DFT results

Sc₂N (No. 164); HSE06 hybrid DFT; elastic constant C44: 4.38 GPa
Ni₃CuIn₂ (No. 156); SevenNet-0 (machine-learned potential); elastic constant C44: 51.80 GPa; Poisson's ratio (Hill average): 0.417
Ca6Fe2O (Fm-3m); GGA-PBEsol; elastic constant C44: 23.38 GPa; largest spin moment on one atom: 2.887 μB; Poisson's ratio (Hill average): 0.313; longitudinal speed of sound in a polycrystal: 4.414 km/s; transverse speed of sound in a polycrystal: 2.304 km/s; elastic Debye temperature: 262.6 K
BiSc₃In₂N₆ (No. 156); PET-OMat-S (machine-learned potential); elastic constant C44: 92.08 GPa; Poisson's ratio (Hill average): 0.248; longitudinal speed of sound in a polycrystal: 6.573 km/s; transverse speed of sound in a polycrystal: 3.804 km/s; elastic Debye temperature: 536.2 K
Au₃Pd₂ (No. 139); EAM (force field); elastic constant C44: 54.29 GPa; Poisson's ratio (Hill average): 0.405; longitudinal speed of sound in a polycrystal: 3.674 km/s; transverse speed of sound in a polycrystal: 1.472 km/s; elastic Debye temperature: 196.7 K
FeCoGa (No. 156); PET-OMat-S (machine-learned potential); elastic constant C44: 66.89 GPa; Poisson's ratio (Hill average): 0.304; longitudinal speed of sound in a polycrystal: 5.515 km/s; transverse speed of sound in a polycrystal: 2.929 km/s; elastic Debye temperature: 428.1 K
Pt4Cu3Sn (I4/mmm); MACE-MPA-0 (machine-learned potential); elastic constant C44: 73.12 GPa; Poisson's ratio (Hill average): 0.354; longitudinal speed of sound in a polycrystal: 4.048 km/s; transverse speed of sound in a polycrystal: 1.922 km/s; elastic Debye temperature: 262.4 K
ordered Cd₀.₈Zn₀.₂Se (No. 160); PET-OMat-S (machine-learned potential); elastic constant C44: 14.80 GPa; Poisson's ratio (Hill average): 0.336; longitudinal speed of sound in a polycrystal: 3.587 km/s; transverse speed of sound in a polycrystal: 1.784 km/s; elastic Debye temperature: 194.9 K
FePt2Au (R-3m); EAM (force field); elastic constant C44: 34.94 GPa; Poisson's ratio (Hill average): 0.400; longitudinal speed of sound in a polycrystal: 3.823 km/s; transverse speed of sound in a polycrystal: 1.558 km/s; elastic Debye temperature: 216.0 K
In₂AlSbAs₂ (No. 156); PET-MAD-S 1.6 (machine-learned potential); elastic constant C44: 24.42 GPa; Poisson's ratio (Hill average): 0.294; Vickers hardness (empirical estimate): 3.961 GPa; longitudinal speed of sound in a polycrystal: 4.186 km/s; transverse speed of sound in a polycrystal: 2.260 km/s; elastic Debye temperature: 246.0 K
MgHg₂Te₃ (No. 119); PET-MAD-S 1.6 (machine-learned potential); elastic constant C44: 16.78 GPa; Poisson's ratio (Hill average): 0.377; longitudinal speed of sound in a polycrystal: 2.834 km/s; transverse speed of sound in a polycrystal: 1.258 km/s; elastic Debye temperature: 129.4 K
BaLi₂Te₂ (No. 139); PET-OMat-S+D3(BJ) (machine-learned potential); elastic constant C44: 15.97 GPa; Poisson's ratio (Hill average): 0.270; longitudinal speed of sound in a polycrystal: 3.398 km/s; transverse speed of sound in a polycrystal: 1.907 km/s; elastic Debye temperature: 209.9 K
BeTl2GeTe4 (I-42m); PET-OMat-S (machine-learned potential); elastic constant C44: 8.65 GPa; Poisson's ratio (Hill average): 0.289; longitudinal speed of sound in a polycrystal: 2.375 km/s; transverse speed of sound in a polycrystal: 1.293 km/s; elastic Debye temperature: 136.8 K
GaAl₅As₄Sb₂ (No. 156); MACE-MPA-0 (machine-learned potential); elastic constant C44: 25.20 GPa; Poisson's ratio (Hill average): 0.312; Vickers hardness (empirical estimate): 4.344 GPa; longitudinal speed of sound in a polycrystal: 5.093 km/s; transverse speed of sound in a polycrystal: 2.662 km/s; elastic Debye temperature: 301.3 K
Ba₆Pd₅O₁₅ (No. 155); SevenNet-0 (machine-learned potential); elastic constant C44: 24.84 GPa; Poisson's ratio (Hill average): 0.338; longitudinal speed of sound in a polycrystal: 4.444 km/s; transverse speed of sound in a polycrystal: 2.201 km/s; elastic Debye temperature: 290.9 K
Hf₂V₃Pt (No. 166); PET-OMAD-S (machine-learned potential); elastic constant C44: 78.32 GPa; Poisson's ratio (Hill average): 0.329; longitudinal speed of sound in a polycrystal: 4.551 km/s; transverse speed of sound in a polycrystal: 2.297 km/s; elastic Debye temperature: 305.1 K
Sr₂CoGe (No. 160), at the lattice parameters of Sr₂IrGe; GGA-PBEsol (remark: doubtful: differences from other cells or methods may come from unequal k-meshes, smearings or other settings); elastic constant C44: 4.25 GPa
BaCu₂ (No. 191); MACE-MPA-0 (machine-learned potential); elastic constant C44: 21.00 GPa; Poisson's ratio (Hill average): 0.279; longitudinal speed of sound in a polycrystal: 3.244 km/s; transverse speed of sound in a polycrystal: 1.796 km/s; elastic Debye temperature: 202.8 K
Rh₄ZnGe₂ (No. 123); PET-OMat-S (machine-learned potential); elastic constant C44: 70.97 GPa; Poisson's ratio (Hill average): 0.302; longitudinal speed of sound in a polycrystal: 5.424 km/s; transverse speed of sound in a polycrystal: 2.890 km/s; elastic Debye temperature: 392.3 K
YInSe3 (R3c); PET-MAD-S 1.6+D3(BJ) (machine-learned potential); elastic constant C44: 14.53 GPa; Poisson's ratio (Hill average): 0.380; longitudinal speed of sound in a polycrystal: 3.988 km/s; transverse speed of sound in a polycrystal: 1.752 km/s; elastic Debye temperature: 196.2 K
Na₃CrO₄ (No. 121); SevenNet-0 (machine-learned potential); elastic constant C44: 18.88 GPa; Poisson's ratio (Hill average): 0.344; longitudinal speed of sound in a polycrystal: 4.609 km/s; transverse speed of sound in a polycrystal: 2.247 km/s; elastic Debye temperature: 303.0 K
wurtzite InP (P63mc); SOGGA; elastic constant C44: 25.98 GPa; Poisson's ratio (Hill average): 0.302; longitudinal speed of sound in a polycrystal: 4.790 km/s; transverse speed of sound in a polycrystal: 2.551 km/s; elastic Debye temperature: 289.8 K; vs experiment: InP (F-43m): longitudinal speed of sound = 5.16 km/s, transverse speed of sound = 3.08 km/s; InP (zincblende, F-43m): Poisson's ratio = 0.369 (single crystal, 300 K, stress and transverse strain within {111} plane, from measured elastic constants, ultrasonic wave velocities), Debye temperature = 321 K (0 K)
K₂CdSnBi₂ (No. 156); HSE06 hybrid DFT; elastic constant C44: 0.72 GPa; Poisson's ratio (Hill average): 0.389
ZrPtCoAl (No. 216); HSE06 hybrid DFT (remark: not the ground state); elastic constant C44: 100.1 GPa; largest spin moment on one atom: 1.901 μB; Poisson's ratio (Hill average): 0.305; longitudinal speed of sound in a polycrystal: 5.240 km/s; transverse speed of sound in a polycrystal: 2.777 km/s; elastic Debye temperature: 369.0 K